Calculated properties

| compound | space group | functional | result |
|---|---|---|---|
| Au6ZnIn | P4/mmm | r²SCAN | resistivity times mean free path along worst axis 9.26 ×10⁻¹⁶ Ω m² |
| Cu5 Ge1 Pd4 | P-1 | r²SCAN | resistivity times mean free path along worst axis 19.4 ×10⁻¹⁶ Ω m² |
| AgGa5Al6 | C2/m | r²SCAN | resistivity times mean free path along worst axis 8.35 ×10⁻¹⁶ Ω m² |
| HfMnPt2 | P4/mmm | r²SCAN | resistivity times mean free path along worst axis 25.8 ×10⁻¹⁶ Ω m²; spin polarisation of current -16 % |